## RhSi(110) on a SrSnO3(001) substrate
r²SCAN+rVV10 results
smallest cross-interface atomic separation: 1.59 Å
interfacial dipole energy: 0.617 eV

## LaCrMoO6 [P-31c]
r²SCAN+U shifted to the HSE06 gap results
ordinary refractive index at 589 nm: 2.41
index of refraction for c-polarized light (589 nm): 2.27

## Pm4SmN5 [I4]
r²SCAN results
mean atomic volume: 16.5 Å^3/atom

## Ba4SnTe5 [I4/mmm]
r²SCAN+rVV10 results
minimum tin–tellurium bond distance d_min: 3.29 Å
minimum barium–tellurium bond distance d_min: 3.37 Å

## PdZrF6 [R-3]
r²SCAN results
average on-site plus induced spin moment μs per Pd: 2 μB

## YFeAl4 [Pmma]
r²SCAN results
maximum magnetic moment on an individual atom: 1.34 μB
saturation magnetisation μ_0M_s: 0.00 T
magnitude of the spin polarization at the Fermi level: 0.00 %
energy of the lowest non-ferromagnetic order relative to the ferromagnetic state: -32 meV per magnetic atom

## NaLiVBr6 [C2]
r²SCAN+U+rVV10 results
average electron effective mass: 2.50 m_0

## YAgGe2S4 [P2/m]
r²SCAN results
mass density: 4.713 g cm⁻³
⟨dNN⟩: 2.716 Å
cell length a: 6.598 Å
b lattice parameter: 3.895 Å
lattice parameter c: 6.832 Å
conventional unit-cell parameter β: 109.3 deg